DFT (r2SCAN) gives ordered Sc<sub>0.25</sub>Al<sub>0.75</sub>N (Cm) a band edge's slope at 300 K (conduction edge at a fixed lattice) of -0.36 meV/K, a band edge's zero point shift (conduction edge at a fixed lattice) of -189 meV and a band edge's shift at 300 K (conduction edge at a fixed lattice) of -245 meV.

DFT (r2SCAN) gives lithium thioindate (LiInS<sub>2</sub>) (Pna2<sub>1</sub>) a band edge's slope at 300 K (valence edge at a fixed lattice) of 0.36 meV/K, a band edge's zero point shift (valence edge at a fixed lattice) of 91 meV and a band edge's shift at 300 K (valence edge at a fixed lattice) of 166 meV.